Simulation summary

Calculations on Ga3Al2As5 [I-4m2] (uniaxial strain ε = -1.5% along [100]) with GFN1-xTB (tight binding) yield an E_strained − E_unstrained of 1.296 meV/atom and a σ (uniaxial, tension positive) of -1.223 GPa.
With r2SCAN+rVV10, we obtain for stannite Ag2ZnSnS4 (110)/defect chalcopyrite ZnAl2Te4 (100) a W_sep of 0.21 J/m2, a shortest interfacial contact distance of 2.27 Å and an interface dipole potential step ΔV of 0.42 eV.